Simulation summary

Compound & Symmetry & Functional & Result \\
\hline
Ti4CdAg & Pmmn & r2SCAN & unit cell volume (Z = 2) 211.3 Å³ \\
AgPdCrO4 & Pnma & r2SCAN+U & cell volume (28 atoms) 302.1 Å³ \\